First-principles data

Y4GeSiTe2 [P2/m]; r2SCAN+rVV10 (remark: metallic, and in good metals electrons carry most of the heat); bulk over shear modulus 1.53; longitudinal sound speed 4.78 km/s; transverse sound speed 2.82 km/s; mean sound speed 3.13 km/s; Debye temperature 309 K; minimum lattice thermal conductivity 0.64 W/(m K)
MgPb2ZnS4 [I-4], at 2 gigapascals; PBEsol; volume 22.1 Å³ per atom